r2SCAN meta-GGA predicts that Na2H4Te2O7 (P-1, triclinic) has an electrons per atom (filled shells, O 2p) of 5.0 and a band centre from the valence band top (filled shells, O 2p) of -2.60 eV.